Simulation summary

According to r2SCAN+rVV10, cinnabar (HgS) has a cell volume of 142.9 Å³, a number of atoms in the cell of 6 and a volume per atom of 23.82 Å³.
According to PET-OMAD-S (machine-learned potential), ScInN2 (space group R-3m) has a cell volume (hexagonal axes) of 142.1 Å³ and a number of formula units Z of 3.
According to r2SCAN+D3(BJ), CaClAt (space group P4/nmm) has a cell volume (6 atoms) of 178.2 Å³.
At the BLYP level, vacancy-ordered double perovskite Rb2SnCl6 shows a cell volume (Z = 4) of 1211 Å³.
At the HSE06 level, Y2TeSe (space group R3m) shows a cell volume (hexagonal axes) of 314.9 Å³ and a number of formula units Z of 3.
At the r2SCAN level, Ag4Ge2S4TeSe (space group Cm) shows a cell volume of 584.2 Å³ and a number of atoms in the cell of 24.
At the r2SCAN+rVV10 level, CdZnS2 (space group I-42d) shows a cell volume of 351.5 Å³ and a number of formula units Z of 4.
At the r2SCAN level, CaGaN (space group P42/mmc) shows a cell volume (6 atoms) of 100.6 Å³.
At the PBEsol level, Ba2In2P2O (space group I4/mmm) shows a cell volume (14 atoms) of 340.6 Å³ and a volume per atom of 24.33 Å³.
At the HSE06 level, K2(ClF4)(HF2) (space group P-1) shows a cell volume of 176.8 Å³ and a number of formula units Z of 1.
According to HSE06, TiBiS2 (space group P-6m2) has a cell volume of 86.59 Å³ and a number of formula units Z of 1.
At the MACE-MPA-0 (machine-learned potential) level, In3Al3N2P4 (space group P3m1) shows a cell volume of 237.5 Å³ and a number of formula units Z of 1.
According to HSE06+D3, GeTe2S8O18F6 (space group P-1) has a cell volume (35 atoms) of 568.8 Å³ and a volume per atom of 16.25 Å³.
According to PET-MAD-S 1.6 (machine-learned potential), Nb3GaN (space group Cmcm) has a cell volume of 288.7 Å³, a number of atoms in the cell of 20 and a volume per atom of 14.43 Å³.
According to SevenNet-l3i5 (machine-learned potential), La3Zn2Sn (space group P4/mmm) has a cell volume of 169.7 Å³ and a number of atoms in the cell of 6.
According to HSE12, Ir2PtAl3 (space group P4/mmm) has a cell volume (Z = 1) of 81.91 Å³.
According to r2SCAN, NaZn2Ta2F15 (space group R-3c) has a cell volume (hexagonal axes) of 1744 Å³ and a number of atoms in the cell of 120.
At the PBEsol level, Nb3CuN (space group Pm-3m) shows a cell volume of 72.32 Å³ and a number of formula units Z of 1.
At the PBE+D3(BJ) level, ScSbSeTe2 (space group R3m) shows a cell volume (hexagonal axes) of 416.1 Å³, a number of formula units Z of 3 and a volume per atom of 27.74 Å³.
At the PET-MAD-S 1.6 (machine-learned potential) level, CaYCu2Ga4 (space group Amm2) shows a cell volume (Z = 2) of 284.7 Å³ and a volume per atom of 17.79 Å³.
At the Stillinger-Weber (force field) level, Hg4ZnTe5 (space group I-4m2) shows a cell volume of 650.9 Å³, a number of formula units Z of 2 and a volume per atom of 32.55 Å³.
At the r2SCAN level, orthorhombic LaTaO4 shows a cell volume of 328.6 Å³ and a number of formula units Z of 4.
At the PBEsol level, Zr2PdAuGa4 (space group Amm2) shows a cell volume (Z = 2) of 269.4 Å³.
At the r2SCAN+rVV10 level, Bi6Zn2Te4Se2S5 (space group P-3m1) shows a cell volume (19 atoms) of 537.9 Å³ and a volume per atom of 28.31 Å³.